Calculated properties

- amorphous Hf42Ti31Ta27 oxide: r²SCAN+rVV10 (remark: a learned potential made the glass; this method failed its lab check; its conductivities tend to be low) Allen-Feldman thermal conductivity at 600 K 1.00 W/(m K)